Calculated properties

AgCuF8Rb2 (space group Immm) was studied in r2SCAN meta-GGA, where its conduction-band density-of-states effective mass equals 39 m_e, its electron effective density of states (Nc) at 300 K equals 6.2e+21 cm^-3, its energy offset of the second conduction band from the first equals 0.08 eV, its hole eff. mass equals 4.6 m_e, its valence band DOS mass equals 7.6 m_e and its effective valence band density of states (300 K) equals 5.3e+20 cm^-3.
Within r2SCAN meta-GGA, Ga4Gd2Ge2Rh (space group I4/mmm) is found to have a Gd 5d partial density of states at the Fermi level per eV per Gd atom of 0.41, a Gd 4f partial density of states at the Fermi level per eV per Gd atom of 0.058, a Rh 4d partial density of states at the Fermi level per eV per Rh atom of 0.18, a Ga 4s partial density of states at the Fermi level per eV per Ga atom of 0.050, a Ga 4p partial density of states at the Fermi level per eV per Ga atom of 0.13 and a Ge 4s partial density of states at the Fermi level per eV per Ge atom of 0.015.